First-principles data

[r²SCAN] scheelite-type BaMoO₄ (I4₁/a, No. 88): ⟨V_Bader⟩(Ba) = 23.9 Å3, ⟨V_Bader⟩(Mo) = 10.5 Å3, ⟨V_Bader⟩(O) = 16.5 Å3
[r²SCAN] intermetallic LuCoSn (Pnma, No. 62): electronic density of states N(E_F) with SO coupling = 0.57 per eV per atom
[MGGAC] intermetallic YRh₂Sn (I4/mmm, No. 139), applied [110]–[001] shear of +4.5%: electronic density of states near the Fermi level (within about 0.2 eV) = 0.372 states/eV per atom, ⟨v_F⟩ = 5.659 10⁵ m/s
[r2SCAN+rVV10] intermetallic Ir₃PtAl₄ (R-3m, No. 166) (remark: doubtful: it includes the strain energy of another functional's geometry): formation energy from the elements = -0.98 eV per atom
[r²SCAN] strontium iridium fluoride (SrIrF₆) (Fm-3m, No. 225): electron effective mass for density of states calculations = 6.6 m_e, effective density of states for electrons at room temperature = 4.2e+20 cm^-3, splitting between the lowest CB and the next like-spin CB = 2.85 eV, energy separation to the opposite-spin conduction band minimum = 2.67 eV, hole effective mass m_h* = 9.9 m_e, hole density-of-states effective mass = 14 m_e
[r²SCAN] intermetallic Ti₂AuAl₂ (P4/mbm, No. 127): Ti 3d partial density of states at the Fermi level per eV per Ti atom = 0.64, Au 5d partial density of states at the Fermi level per eV per Au atom = 0.054, Al 3p partial density of states at the Fermi level per eV per Al atom = 0.11
[r²SCAN] TaNb12Al3 (Pmmm): stiffness coefficient c44 = 54.8 GPa, stiffness coefficient c55 = 43.6 GPa, stiffness coefficient c66 = 51.2 GPa
[r²SCAN] barium rhodium iridium germanide (Ba₂Rh₃IrGe₄) (P-4m2, No. 115): Ba 5d partial density of states at the Fermi level per eV per Ba atom = 0.16, Rh 4d partial density of states at the Fermi level per eV per Rh atom = 0.20, Ir 5d partial density of states at the Fermi level per eV per Ir atom = 0.19, Ge 4s partial density of states at the Fermi level per eV per Ge atom = 0.034, Ge 4p partial density of states at the Fermi level per eV per Ge atom = 0.19
[r²SCAN] GaAl3N4 (Amm2), +1% uniaxial strain along [100]: elastic strain energy = 1.032 meV/atom, uniaxial normal stress (compression negative) = 3.153 GPa
[HSE] intermetallic CaAgSn₂ (P4/nmm, No. 129): volume = 25.0 Å^3/atom
[r²SCAN] Ce3Pb5Sn2 (Cmmm): calculated energy gap = 0.00 eV
[r²SCAN] europium lutetium copper sulfide (EuLuCuS₃) (Cmcm, No. 63): CBM effective mass = 0.83 m_e
[r²SCAN] ScMgCCl (P63mc): ρ = 2.89 g/cm3, energy above the lowest-energy combination of other phases = 20 meV/atom, atomisation energy per atom = 4.79 eV per atom
[r2SCAN + SOC] AgPN2 (I-42d), holes: Seebeck coefficient S at T = 900 K and doping concentration 1e+18 cm⁻³ = 834 uV/K, Seebeck coefficient S at T = 900 K and doping concentration 1e+19 cm⁻³ = 635 uV/K, Seebeck coefficient S at T = 900 K and doping concentration 1e+20 cm⁻³ = 438 uV/K, Seebeck coefficient S at T = 900 K and doping concentration 1e+21 cm⁻³ = 250 uV/K
[WC] AgAlGeSe3S (P1) (remark: doubtful): hole effective mass m_h* harmonically averaged over directions = 0.325 m_e
[r²SCAN] intermetallic BaCoGa₆ (P4/mmm, No. 123): ω_p = 3.77 eV, Fermi velocity v_F (rms) = 5.91 ×10⁵ m/s, resistivity–mean free path product (ρλ) = 22.8 ×10⁻¹⁶ Ω m², minimum plasma frequency = 3.12 eV, largest principal value of ω_p = 4.05 eV, resistivity–mean free path product along the best axis = 20.3 ×10⁻¹⁶ Ω m²
[MN12-SX] Mg2SSe (P-4m2): calculated energy gap = 1.52 eV
[r2SCAN+rVV10] gold aluminum selenide (AuAlSe₂) (Ibam, No. 72), T/K = 600: size of cubic forces relative to harmonic forces in per cent for classical thermal motion = 27, percentage of the inverse lifetime of heat-carrying phonons due to four-phonon collisions = 24, coherences' conductivity κ_C as a percentage of total lattice thermal conductivity = 5
[r2SCAN+rVV10] Pb2Bi2Te5 (P-3m1): stiffness coefficient c11 = 60.5 GPa, stiffness coefficient c12 = 22.0 GPa, stiffness coefficient c13 = 20.9 GPa, stiffness coefficient c33 = 30.8 GPa, stiffness coefficient c44 = 19.5 GPa, stiffness coefficient c14 = -11.5 GPa
[r²SCAN] rubidium palladium hydride (Rb₃PdH₅) (P4/mbm, No. 127): vibrational free energy at 50 K = 97 meV/atom, vibrational free energy at 100 K = 92 meV/atom, vibrational free energy at 200 K = 74 meV/atom, vibrational free energy at 298 K = 49 meV/atom, vibrational free energy at 600 K = -60 meV/atom, vibrational free energy at 1000 K = -252 meV/atom
[r²SCAN] intermetallic SrCa₁₂Mg₆ (R-3, No. 148): energy above the ground-state hull = 86 meV/atom, atomisation energy per atom = 1.93 eV per atom, ρ = 1.71 g/cm3
[r2SCAN+SOC] La₈P₃SbTe₄ (R-3m, No. 166), neutral vacancy on the La sublattice (next to 2 P, 1 Sb and 3 Te), 32-atom cell, chemical potentials of the pure elements (remark: doubtful: it includes the strain energy of another functional's geometry): formation energy = 3.30 eV
[GGA-PBEsol] CsAgSnCl6 (P312): frequency of the lowest Γ-point optical mode (negative values denote imaginary frequencies) = 21.18 cm⁻¹, relative permittivity ε_r (electronic contribution, averaged over directions) = 2.861, isotropically averaged refractive index n(λ → ∞) = 1.692
[r2SCAN+rVV10] cubic zirconia (110) with a tantalum nitride (11-20) [P-6m2] overlayer: shortest interfacial contact distance = 1.99 Å, dipole potential step across the interface = 2.41 eV